First-principles data

When Al2IrMg6 (P-62m, no. 189) is calculated with r2SCAN, for the best-conducting or the mean polarisation, the lowest plasmon energy for the most conductive or the average polarisation is 12.32 eV.

When RhCoMn2P2 (P21/m, no. 11) is calculated with DFT-PBE, the average volume per atom is 12 Å3/atom.

When hexagonal lithium peroxide (gap: G0W0) is calculated with the Bethe-Salpeter equation (on r2SCAN's bands), the S1 exciton binding energy (BSE) is 2.099 eV, the splitting between the lowest singlet and the lowest bright exciton is 0.000 meV, the splitting between the lowest singlet and the first non-dark singlet is 0.000 meV, the total oscillator strength density of the lowest-lying bright exciton is 0.15 per nm³, the polarization-maximized oscillator strength of the lowest bright excitonic transition is 0.2 per nm³ and the exciton singlet–triplet splitting is 1059.6 meV.

We ran r2SCAN+rVV10 on HgCsP (P63/mmc, no. 194) and found that its modulus of elasticity in shear is 20 GPa and its Young's modulus (Y) is 51 GPa.

We ran DFT-PBE on AlLi5B2 (P3m1, no. 156) and found that its density is 1.14 g/cc, its energy above the lowest-energy combination of other phases is 52 meV atom⁻¹, its E_coh is 3.09 eV atom⁻¹ and its total DOS at the Fermi energy is 0.32 per eV per atom.

We ran r2SCAN+rVV10 on ScHgCsSe3 (Pnma, no. 62) and found that its magnetization M is 0.0 Bohr magnetons per atom.

When LaBi2S4Br (C2/m) is calculated with DFT-HSE06, the calculated band gap is 2.1 eV.

We ran PBE+D3(BJ) on a two-dimensional structure of nickel thiophosphate (C2/m, no. 12) (1-layer slab) (remark: not the ground state) and found that its cleaving energy is 0.4 J m-2.

We ran rev-vdW-DF2 on cubic potassium hexabromopalladate(IV) and found that its magnetization M is 0.0 Bohr magnetons per atom.

When cubic cesium manganese trifluoride (start: HSE06) is calculated with G0W0@HSE06, the G₀W₀(HSE06) fundamental gap is 8.29 eV, the minimum spin-conserving direct band gap (HSE06+G0W0) is 8.32 eV, the spin splitting of the conduction band edge (HSE06+G0W0) is 0.00 eV and the exchange splitting of the valence band maximum from G0W0 on top of HSE06 is 0.00 eV.

We ran optB86b-vdW on ThOI2 (R3m) and found that its density is 7.26 g/cc.

We ran DFT-r2SCAN on MgAgTlCl6 (P312, no. 149) and found that its average electron effective mass is 0.71 m0.